| Crystal | Symmetry | System | Method | Volume [Å³/atom] |
|---|---|---|---|---|
| Pb3O5S | Cmc21 | - | r2SCAN+rVV10 | 17.2 |
| GaV6Si | Pm-3 | - | r2SCAN | 13.1 |
| HgGeSb2 | I-42d | - | PBEsol | 31.0 |
| AuCuPd2Sc2 | Amm2 | - | HSE12s | 17.0 |
| Ni3HfP2 | C2/m | - | r2SCAN | 12.4 |
| W6Ti4O25 | Cmc21 | - | r2SCAN+U | 17.0 |
| BiY2O2 | I4/mmm | +1.5% uniaxial strain along [100] | PET-OMat-S (machine-learned potential) | 20.7 |
| Bi2Rb2CsCl9 | P-3m1 | - | r2SCAN+rVV10 | 32.2 |
| Pd2NiSb4 | R-3m | - | r2SCAN+rVV10 | 20.8 |
| LaHO2 | P21/m | - | PBEsol | 13.1 |
| Co16Ta6Si7 | Fm-3m | - | r2SCAN | 11.9 |
| Cr9Ta4 | R-3m | - | r2SCAN | 13.7 |